Computed values

At the MACE-MPA-0 (machine-learned potential) level, CuPt-ordered InAs0.5Sb0.5 shows a conventional cell volume (hexagonal axes) of 395.4 Å³ and a number of atoms in the cell of 12.

At the PBEsol level, Mg5Pt2 (C2/c) shows a conventional cell volume (Z = 4) of 525.4 Å³.

At the PBEsol level, TaNb2W3 (P4/mmm) shows a conventional cell volume of 98.99 Å³ and a number of formula units Z of 1.

At the PBEsol level, Hf2MoAl3 (R-3m) shows a conventional cell volume (hexagonal axes) of 309.4 Å³ and a number of formula units Z of 3.

According to PW91, fluorite-type cobalt disilicide has a conventional cell volume of 154.1 Å³ and a number of atoms in the cell of 12.

According to PET-MAD-S 1.6 (machine-learned potential), zincblende magnesium selenide has a conventional cell volume of 211.2 Å³, a number of atoms in the cell of 8 and a volume per atom of 26.40 Å³.

At the PET-OMat-S (machine-learned potential) level, YAgTeS (Cmm2) shows a conventional cell volume (16 atoms) of 409.4 Å³.

At the MACE-MPA-0 (machine-learned potential) level, InGaSeTe (P42/mcm) shows a conventional cell volume of 473.8 Å³ and a number of formula units Z of 4.

At the PBEsol level, Na2SnSe3 (P-1) shows a conventional cell volume (12 atoms) of 316.4 Å³.

At the r2SCAN+U+rVV10 level, KVBr4 (P-1) shows a conventional cell volume of 179.3 Å³ and a number of atoms in the cell of 6.

According to optB88-vdW, Ni7Ag (Fm-3m) has a conventional cell volume (Z = 4) of 373.8 Å³ and a volume per atom of 11.68 Å³.

At the MS2 level, LaPd2In (P63/mmc) shows a conventional cell volume (Z = 2) of 173.1 Å³ and a volume per atom of 21.64 Å³.

At the vdW-DF3-opt1 level, NaIBr2 (P6_3/mmc) shows a conventional cell volume of 282.9 Å³ and a number of formula units Z of 2.

At the r2SCAN level, Mn15Ge5C4 (P4/m) shows a conventional cell volume of 317.5 Å³ and a number of formula units Z of 1.

At the r2SCAN+D3(BJ) level, K2NaCl3 (P-3m1) shows a conventional cell volume of 162.1 Å³ and a number of formula units Z of 1.

According to PET-OMat-S (machine-learned potential), TiGe (F-43m) has a conventional cell volume of 199.9 Å³ and a number of formula units Z of 4.

At the optB88-vdW level, Mg2LaZn4 (I4/mmm) shows a conventional cell volume (14 atoms) of 267.6 Å³.

At the PBE level, Tl2Au4Se3 (Pmmn) shows a conventional cell volume (18 atoms) of 495.7 Å³.

According to HSE06, Th7Rh3 (P6_3mc) has a conventional cell volume (20 atoms) of 545.2 Å³.

At the LDA level, Sc2C3N6 (R-3c) shows a conventional cell volume (hexagonal axes, Z = 6) of 857.2 Å³ and a volume per atom of 12.99 Å³.

According to GFN1-xTB (tight binding), InGa2P3 (Cc) has a conventional cell volume of 561.4 Å³, a number of atoms in the cell of 24 and a volume per atom of 23.39 Å³.

According to r2SCAN, W5CdB18 (P3m1) has a conventional cell volume (Z = 1) of 229.2 Å³.

According to GFN1-xTB (tight binding), face-centered cubic columbium has a conventional cell volume of 76.72 Å³ and a number of atoms in the cell of 4.

According to r2SCAN, Hf6IrPt2 (I4/mmm) has a conventional cell volume of 342.7 Å³, a number of formula units Z of 2 and a volume per atom of 19.04 Å³.